Simulation summary

Within r²SCAN+rVV10, K3NaO [#194] is found to have a unit-cell volume of 431.9 Å³, a number of atoms in the cell of 10 and a volume per atom of 43.19 Å³.
AuInTe4 [#12] was studied in r²SCAN, where its unit-cell volume equals 361.9 Å³, its number of formula units Z equals 2 and its volume per atom equals 30.16 Å³.
Within HSE06+D3, 1T-HfS2 [P-3m1] is found to have a unit-cell volume of 63.72 Å³ and a number of atoms in the cell of 3.
BaTaNF4 [P4] was studied in r²SCAN, where its unit-cell volume (Z = 1) equals 113.5 Å³.
Within GGA-PBE, Rb2WBr6 [Fm-3m] is found to have a unit-cell volume (Z = 4) of 1235 Å³.
SrBaZr2O6 [#123] was studied in r²SCAN, where its unit-cell volume equals 145.9 Å³ and its number of formula units Z equals 1.
Sc4As2PSe [#123] was studied in MACE-MPA-0 (machine-learned potential), where its unit-cell volume (8 atoms) equals 160.0 Å³.
Within r²SCAN+U, Cs2Mn3S4 [#72] is found to have a unit-cell volume of 986.4 Å³ and a number of formula units Z of 4.
Within LDA, Ta3WS8 [#44] is found to have a unit-cell volume of 414.8 Å³, a number of formula units Z of 2 and a volume per atom of 17.28 Å³.
Within r²SCAN, WTa2V3C3 [#156] is found to have a unit-cell volume (Z = 1) of 108.9 Å³.
TlNpGeO5 [#15] was studied in r²SCAN, where its unit-cell volume (32 atoms) equals 520.0 Å³ and its volume per atom equals 16.25 Å³.
Within r²SCAN+rVV10, HgV2O6 [C2/m] is found to have a unit-cell volume (18 atoms) of 216.5 Å³ and a volume per atom of 12.03 Å³.
Sc2Co17C2 [#12] was studied in r²SCAN, where its unit-cell volume equals 483.0 Å³ and its number of atoms in the cell equals 42.
Within r²SCAN, Lu2Pt3Si5 [Ibam] is found to have a unit-cell volume of 664.0 Å³ and a number of atoms in the cell of 40.
Within r²SCAN, BaSm4Si3O12Se [#173] is found to have a unit-cell volume (Z = 2) of 587.6 Å³.
Within GGA-PBEsol, Ir2Ni2GeSi [#99] is found to have a unit-cell volume of 75.59 Å³ and a number of formula units Z of 1.